Task: estimate the r2SCAN result for CaNF (P4/nmm).
Answer: magnetic moment per formula unit 0.00 μB

Task: estimate the r2SCAN+rVV10 result for Ga$_{2}$Ge$_{4}$O$_{10}$(O$_{2}$) (P$\bar{1}$).
Answer: magnetic moment per formula unit 0.00 μB

Q: What does HSE06 give for sodium platinum sulfide (Na$_{2}$PtS$_{3}$) (C2/m)?
A: The magnetic moment per formula unit is 0.00 μB.

Q: What does r2SCAN+rVV10 give for SnIrTeSe$_{6}$ (P$\bar{1}$)?
A: The magnetic moment per formula unit is 0.00 μB.

Q: What does PBE+U give for the Na-Eu-In compound Na$_{2}$EuIn$_{4}$ (Cmcm)?
A: The magnetic moment per formula unit is 0.00 μB.

Q: What does PBE give for FeI$_{3}$O$_{9}$ (P6$_{3}$) (remark: not the ground state)?
A: The magnetic moment per formula unit is 5.00 μB.

Q: What does r2SCAN+rVV10 give for WSeBr$_{4}$ (I4)?
A: The magnetic moment per formula unit is 0.00 μB.

Q: What does r2SCAN give for the Ir-Pt-Ni compound IrPt$_{2}$Ni (Pmmm) (remark: another spin order may be lower)?
A: The magnetic moment per formula unit is 1.53 μB.

Task: estimate the PBEsol result for HfRu3N4 (Pm-3m) (remark: another spin order may be lower).
Answer: magnetic moment per formula unit 2.33 μB

Task: estimate the MS0 result for the Pt-Ni-Co-Ru compound Pt$_{2}$Ni$_{2}$CoRu$_{3}$ (I4mm) (remark: another spin order may be lower).
Answer: magnetic moment per formula unit 3.63 μB

Task: estimate the r2SCAN+rVV10 result for cesium copper sulfide (CsCu$_{5}$S$_{3}$) (Pmma).
Answer: magnetic moment per formula unit 0.00 μB

Q: What does r2SCAN give for MgRh3B2 (P6/mmm)?
A: The magnetic moment per formula unit is 0.00 μB.

Task: estimate the r2SCAN result for Cd$_{2}$Cr$_{4}$O$_{9}$F$_{2}$ (C2/m) (remark: another spin order may be lower).
Answer: magnetic moment per formula unit 8.0 μB

Q: What does r2SCAN give for the Ti-Rh-In compound Ti$_{3}$Rh$_{2}$In$_{3}$ (P$\bar{6}$2m)?
A: The magnetic moment per formula unit is 0.00 μB.

Task: estimate the PBEsol result for the Ru-Ag compound RuAg (P4/mmm) (remark: doubtful).
Answer: magnetic moment per formula unit 0.16 μB

Q: What does r2SCAN-L give for NaPrO2 (I41/amd) (remark: other calculations of this phase find no net moment)?
A: The magnetic moment per formula unit is 2.0 μB.

Task: estimate the r2SCAN result for Ba2LaAg2 (Cmcm).
Answer: magnetic moment per formula unit 0.00 μB

Task: estimate the r2SCAN result for antiperovskite La3AlN (Pm-3m).
Answer: magnetic moment per formula unit 0.00 μB

Q: What does r2SCAN give for HgCrSeO$_{6}$ (C2)?
A: The magnetic moment per formula unit is 0.00 μB.

Task: estimate the r2SCAN result for the Cr-Pd-Cu compound CrPd$_{12}$Cu$_{6}$ (R$\bar{3}$).
Answer: magnetic moment per formula unit 0.00 μB

Task: estimate the r2SCAN result for aluminum rhodium zirconium oxide (AlRhZrO$_{5}$) (Pbam).
Answer: magnetic moment per formula unit 0.00 μB

Task: estimate the PBEsol result for the Cr-Fe-Sn compound Cr$_{2}$Fe$_{3}$Sn$_{3}$ (Pmmm) (remark: another spin order may be lower).
Answer: magnetic moment per formula unit 10.19 μB

Task: estimate the HSE06 result for MgBeTe2 (I-42d).
Answer: magnetic moment per formula unit 0.00 μB

Q: What does r2SCAN+rVV10 give for KSiO$_{2}$(OH) (P2$_{1}$)?
A: The magnetic moment per formula unit is 0.00 μB.

Task: estimate the r2SCAN result for the Ca-Ir-Cd compound Ca$_{5}$IrCd$_{4}$ (P$\bar{1}$).
Answer: magnetic moment per formula unit 0.00 μB

Task: estimate the r2SCAN+U result for lanthanum yttrium chromium oxide (LaYCr$_{2}$O$_{8}$) (I$\bar{4}$m2).
Answer: magnetic moment per formula unit 2.00 μB

Task: estimate the vdW-DF3-opt2 result for europium iridium germanide (EuIrGe$_{3}$) (I4mm) (remark: in its own antiferromagnetic order).
Answer: magnetic moment per formula unit 0.00 μB

Task: estimate the r2SCAN+rVV10 result for NH$_{4}$WCl$_{4}$ (C2).
Answer: magnetic moment per formula unit 2.0 μB

Task: estimate the optB86b-vdW result for PbO$_{2}$ (lead dioxide) (P4$_{2}$/nmc).
Answer: magnetic moment per formula unit 0.00 μB

Q: What does r2SCAN give for Ti2Co2Ni (Cmcm)?
A: The magnetic moment per formula unit is 0.32 μB.

Q: What does PBE+U give for gadolinium copper sulfide (GdCu$_{3}$S$_{3}$) (R$\bar{3}$) (remark: other calculations of this phase find no net moment)?
A: The magnetic moment per formula unit is 7.0 μB.

Task: estimate the r2SCAN result for nickel vanadium selenide (NiV$_{2}$Se$_{6}$) (C2/m).
Answer: magnetic moment per formula unit 0.00 μB